compound; symmetry; method; result
ScAgCuIn; F-43m; HSE06 hybrid DFT; volume of the conventional unit cell (16 atoms) 287.7 Å³
As; P2₁/c; r2SCAN+D3(BJ); volume of the conventional unit cell (4 atoms) 93.52 Å³
K₂LiAgThO₄; Cm; MACE-MPA-0 (machine-learned potential); volume of the conventional unit cell (18 atoms) 315.6 Å³
Cs5CuGe2S8; Immm; r2SCAN meta-GGA; "volume of the conventional unit cell 1163 Å³; number of atoms in the cell 32"
Cs2AuN3; P4/mbm; r2SCAN+rVV10; volume of the conventional unit cell (Z = 2) 316.2 Å³
Cs₄Rb₆Cd₂O₇; P-1; r2SCAN meta-GGA; volume of the conventional unit cell (19 atoms) 526.1 Å³
ZnCdP₄; Pc; MS1; "volume of the conventional unit cell 258.7 Å³; number of formula units Z 2"
tetragonal CsPb2Br5; I4/mcm; BEEF-vdW; volume of the conventional unit cell (32 atoms) 1215 Å³